When intermetallic MnFe5Pt6 (Cmmm, #65) is calculated with DFT (r2SCAN), the total magnetic moment is 0.00 μB per formula unit.
We ran r2SCAN+rVV10 on the rubidium cerium uranium selenide Rb2CeU2Se6 (C2/m, #12) and found that its total magnetic moment is 6.00 μB per formula unit.